r2SCAN run on Ag1 Cu1 Rh1 Si1 [F-43m, no. 216] finished: volume of the conventional unit cell (16 atoms) = 215.9 Å³
MACE-MPA-0+D3(BJ) (machine-learned potential) run on ZrSe2 [P-3m1] finished: volume of the conventional unit cell = 73.68 Å³, number of atoms in the cell = 3, volume per atom = 24.56 Å³